## Mg3BiAs2P (Pmmm)
r²SCAN+rVV10 results
magnetic moment: 0.00 μB per formula unit

## Fe2Ir3 (R-3m)
r²SCAN results
remark: other calculations of this phase find no net moment
magnetic moment: 6.44 μB per formula unit

## Sc6Co3NiZn2 (I4mm)
DFT-LDA results
magnetic moment: 0.00 μB per formula unit

## NiTiO4 (I41md)
r²SCAN+U results
magnetic moment: 0.00 μB per formula unit

## Mn2CrSi (I4/mmm)
GGA-PBEsol results
remark: doubtful; another spin order may be lower
magnetic moment: 1.12 μB per formula unit

## Li2CaI4 (P4122)
r²SCAN+rVV10 results
magnetic moment: 0.00 μB per formula unit

## LiFeO2 (R-3m)
GGA-PBE results
remark: other calculations of this phase find no net moment
magnetic moment: 1.0 μB per formula unit

## Rb7Au3O2 (I4/mmm)
r²SCAN+rVV10 results
magnetic moment: 0.00 μB per formula unit

## Mn2AsSb (P-6m2)
r²SCAN results
magnetic moment: 7.52 μB per formula unit

## CuAlF5 (Immm)
r²SCAN results
magnetic moment: 0.00 μB per formula unit

## Sr2LuOsO6 (P21/c)
r²SCAN results
magnetic moment: 0.00 μB per formula unit

## BaSrTe4 (P4/nbm)
GGA-PBE results
magnetic moment: 0.00 μB per formula unit

## GeS2F12 (Pnnm)
r²SCAN+rVV10 results
magnetic moment: 0.00 μB per formula unit

## Be2Al3As3I4 (C2)
HSE06+D3 results
magnetic moment: 0.00 μB per formula unit

## W5NiIr4 (P4/m)
r²SCAN results
magnetic moment: 0.00 μB per formula unit

## Y2CrNiGe4 (Amm2)
r²SCAN results
remark: not the ground state
magnetic moment: 3.96 μB per formula unit